According to DFT-PBEsol, Ni3AuSn6 in R-3m has an electronic DOS in a window of about ±0.2 eV centered on the Fermi energy of 0.371 states/eV per atom, a Voigt–Reuss–Hill shear modulus of 41.35 GPa, an E_Hill of 109.1 GPa, a C11 of 152.2 GPa, a C12 of 78.92 GPa and a C13 of 68.92 GPa.
At the DFT (LDA) level, PtCo4 intermetallic in I4/m shows an electronic DOS in a window of about ±0.2 eV centered on the Fermi energy of 1.089 states/eV per atom, a spin polarisation near the Fermi level of -68.20 % and a highest spin magnetic moment among all atomic sites of 1.706 Bohr magnetons.
According to DFT (r2SCAN), Mn2Fe5Ni intermetallic in P4mm has an electronic DOS in a window of about ±0.2 eV centered on the Fermi energy of 0.694 states/eV per atom, a spin polarisation near the Fermi level of -53.34 % and a highest spin magnetic moment among all atomic sites of 3.354 Bohr magnetons.
According to MS0, ordered Sn0.5Ge0.5 in R-3m (P = 2 GPa) has an electronic DOS in a window of about ±0.2 eV centered on the Fermi energy of 0.149 states/eV per atom.
At the hybrid DFT (HSE06) level, HgCu5 intermetallic in P-62m shows an electronic DOS in a window of about ±0.2 eV centered on the Fermi energy of 0.225 states/eV per atom.
At the DFT-PBEsol level, the barium lead tantalum oxide BaPbTa2O6 in P4/mmm shows an electronic DOS in a window of about ±0.2 eV centered on the Fermi energy of 0.335 states/eV per atom.
At the DFT (LDA) level, Ca3Ag2Sn intermetallic in P4/mmm (constrained to the Ca3Ag2Ga lattice) shows an electronic DOS in a window of about ±0.2 eV centered on the Fermi energy of 0.472 states/eV per atom.
According to DFT-PBEsol, Ca2RhPdGa in Imm2 has an electronic DOS in a window of about ±0.2 eV centered on the Fermi energy of 0.432 states/eV per atom, a Voigt–Reuss–Hill shear modulus of 32.59 GPa, an E_Hill of 85.64 GPa, a Poisson's ratio (Hill) of 0.314, a longitudinal sound velocity vl (polycrystalline) of 4.533 km/s and a polycrystalline transverse sound velocity of 2.360 km/s.
At the r2SCAN+SOC level, BaYPd2Ga2 intermetallic in P-3m1 shows an electronic DOS in a window of about ±0.2 eV centered on the Fermi energy of 0.731 states/eV per atom.
According to r2SCAN+SOC, the titanium telluride Ti3Te in Pm-3n (uniaxial strain ε = +2% along [001]) has an electronic DOS in a window of about ±0.2 eV centered on the Fermi energy of 1.424 states/eV per atom, an E_strain of 3.808 meV per atom and a uniaxial normal stress (compression negative) of 3.264 GPa.
According to DFT-PBEsol, ScAgAl intermetallic in P-6m2 has an electronic DOS in a window of about ±0.2 eV centered on the Fermi energy of 0.780 states/eV per atom, a ⟨vF⟩ of 4.099 10⁵ m/s, a Voigt–Reuss–Hill shear modulus of 52.02 GPa, an E_Hill of 131.4 GPa, a C11 of 189.7 GPa and a C12 of 69.09 GPa.
According to AM05, the potassium hafnium chloride KHfCl3 in P63/mmc (remark: doubtful) has an electronic DOS in a window of about ±0.2 eV centered on the Fermi energy of 0.351 states/eV per atom.
According to DFT-PBEsol, Cu2CdVS2Se2 in Fmm2 (constrained to the Cu2CdSnS2Se2 lattice) has an electronic DOS in a window of about ±0.2 eV centered on the Fermi energy of 0.401 states/eV per atom, a spin polarisation near the Fermi level of 99.90 % and a highest spin magnetic moment among all atomic sites of 1.092 Bohr magnetons.
At the r2SCAN+rVV10 level, SrCaNi2Zn intermetallic in Imm2 (constrained to the SrCaPd2Zn lattice) shows an electronic DOS in a window of about ±0.2 eV centered on the Fermi energy of 0.552 states/eV per atom.
According to DFT (r2SCAN), Sc4RuCo intermetallic in I422 (P = 6 GPa) has an electronic DOS in a window of about ±0.2 eV centered on the Fermi energy of 0.897 states/eV per atom.
At the DFT-PBEsol level, the niobium boride Nb2B in R3m shows an electronic DOS in a window of about ±0.2 eV centered on the Fermi energy of 0.769 states/eV per atom.